- In5N2Sb3 (Cm): PET-MAD-S 1.6 (machine-learned potential) softest optical mode frequency at q = 0 (negative if unstable) 33.90 cm-1
- ordered Zn0.125Hg0.875S0.125Se0.875 (P3m1): PET-MAD-S 1.6+D3(BJ) (machine-learned potential) softest optical mode frequency at q = 0 (negative if unstable) 13.45 cm-1
- ordered LiMg0.5Hg0.5Sb (P-4m2): SOGGA softest optical mode frequency at q = 0 (negative if unstable) 38.32 cm-1
- VRu2 (Immm), biaxially strained by -1.6% in the (100) plane: MACE-MPA-0 (machine-learned potential) softest optical mode frequency at q = 0 (negative if unstable) 76.30 cm-1
- Ag2CdSnSTe3 (Cm), -3% strain applied along the [010] axis: r²SCAN softest optical mode frequency at q = 0 (negative if unstable) 27.16 cm-1
- MgZn5S3Se3 (P3m1): PBEsol softest optical mode frequency at q = 0 (negative if unstable) 30.69 cm-1
- SnS2 (Ibam): PET-OMAD-S+D3(BJ) (machine-learned potential) softest optical mode frequency at q = 0 (negative if unstable) 56.30 cm-1
- RbAgSb2S4 (C2), lattice fixed to that of RbKSb2S4: PBEsol (remark: doubtful: a control may not isolate what it is meant to, or may not be quite as described) softest optical mode frequency at q = 0 (negative if unstable) -78.31 cm-1
- Ba2InSn3 (Cm): PET-OMat-S (machine-learned potential) softest optical mode frequency at q = 0 (negative if unstable) 44.18 cm-1
- Ag2HgGeS2Te2 (C2), -4.5% strain along the [010] axis, no transverse cell relaxation: MACE-MPA-0 (machine-learned potential) softest optical mode frequency at q = 0 (negative if unstable) 24.03 cm-1
- Sc2Se (P63mc): HSE06 softest optical mode frequency at q = 0 (negative if unstable) 52.82 cm-1
- BaIrRhO6 (P312): HSE06 softest optical mode frequency at q = 0 (negative if unstable) 80.26 cm-1